SrIrZnSn (space group R3m) by DFT-r2SCAN => Sn 5p PDOS per atom integrated over occupied states 3.3, centroid of the occupied Sn 5p PDOS (EF = 0) -2.92 eV
BaIr (space group Cmcm, no. 63) by SCAN => N(E) within ~0.2 eV of EF 0.561 states/eV per atom
SrAg9Sn2 (space group R-3m, no. 166) by DFT-r2SCAN => N(EF) with SOC 0.28 per eV per atom
FeMoO4F (space group P4/nmm, no. 129) by r2SCAN+U => F 2p PDOS per atom integrated over occupied states 5.7, F 2p-band center vs. VBM (occupied states) -3.18 eV
Ag3AsS4 (space group P-43n, no. 218), holes by r2SCAN+SOC (remark: The undoped crystal's own electrons and holes change the coefficient by 10 μV/K or more up to 10¹⁸ per cm³ at 600 K and up to 10¹⁹ at 900 K, and the second set's often at heavier doping and lower temperature too. Those values, of which some even have their sign reversed, hang on the gap, and on giving electrons and holes the same relaxation time. r2SCAN usually makes a gap too narrow. HSE06 gives these bands a gap of 1.38 eV) => thermoelectric power (TEP) at 900 K with doping of 1e+18 per cubic centimetre -118 μV/K, thermoelectric power (TEP) at 900 K with doping of 1e+19 per cubic centimetre 456 μV/K, thermoelectric power (TEP) at 900 K with doping of 1e+20 per cubic centimetre 374 μV/K, thermoelectric power (TEP) at 900 K with doping of 1e+21 per cubic centimetre 178 μV/K
Mg3ZnSe2S2 (space group Pm, no. 6), (2+2) SL by GW (G₀W₀@PBEsol) => median ħω of optical transitions 7.752 eV
AgC2N3 (space group Pnma, no. 62), ε_biax = +2.4% in the (100) plane by DFT-r2SCAN => energy difference ΔE with respect to the unstrained lattice 0.318 meV/atom, ⟨σ∥⟩ (tension positive) 0.435 GPa
CaPtP (space group Pmc21, no. 26) by r2SCAN+SOC (remark: The undoped crystal's own electrons and holes change the coefficient by 10 μV/K or more up to 10²⁰ per cm³ at 300 K, up to 10²⁰ at 600 K and up to 10²¹ at 900 K, and the second set's often at heavier doping and lower temperature too. Those values, of which some even have their sign reversed, hang on the overlap, and on giving electrons and holes the same relaxation time. r2SCAN can close a real gap. HSE06 gives these bands no gap) => intrinsic electrical conductivity divided by the relaxation time at room temperature 10 ×10¹⁸ per Ω m s, intrinsic electrical conductivity divided by the relaxation time at 600 K 12 ×10¹⁸ per Ω m s, intrinsic electrical conductivity divided by the relaxation time at 900 K 15 ×10¹⁸ per Ω m s
(210) InGa3Sb4 surface (space group P-43m, no. 215) by r2SCAN+rVV10 => E_surf 0.76 J/m2
(100) Rb surface (space group Im-3m, no. 229), terminated by Rb over Rb by DFT-r2SCAN => E_surf 0.10 J/m2
Ta2Si (space group I4/mcm, no. 140) by DFT-r2SCAN => orientation-averaged linear expansion coefficient α(300 K) 5.5 10⁻⁶/K, average linear thermal expansion coefficient between 300 and 1000 K 6.0 10⁻⁶/K, coefficient of thermal expansion at room temperature in the full quasiharmonic approximation 5.7 10⁻⁶/K, average Gruneisen parameter at room temperature 1.60, thermal pressure coefficient γV at room temperature 3.8 MPa/K, volumetric expansion from zero-point vibrations relative to the static lattice 0.28 % of volume
In2SnGeSe4 (space group P2/m) by MACE-MPA-0 (machine-learned potential) (remark: without LO-TO splitting) => highest-frequency Γ mode without LO–TO splitting 133 cm⁻¹
C28H22Cl4O4 (space group P-1, no. 2) by r2SCAN+rVV10 shifted to the HSE06 gap => computed onset–gap separation (E_onset − E_gap) 0.07 eV, direct optical absorption onset E_onset at 10 μm⁻¹ 1.31 eV, photovoltaic efficiency limit of a 0.5 μm film from direct optical transitions 27.8 %
melt-quenched amorphous Si0.66Zr0.19La0.15O1.06N0.57 by r2SCAN+rVV10 (remark: a learned potential made the glass) => harmonic specific heat at 500 K 0.660 J/(g K), harmonic specific heat at 600 K 0.697 J/(g K)
(112) Mg4Co2Pd5Sb4 surface (space group P-42m, no. 111) by DFT-r2SCAN => E_surf 0.95 J/m2
Zn2Sn2As3P (space group C2, no. 5), phosphorus vacancy by r2SCAN+rVV10 with HSE06 band edges (remark: further charges may be stable) => emission FWHM at room temperature for hole capture in charge state -1 0.20 eV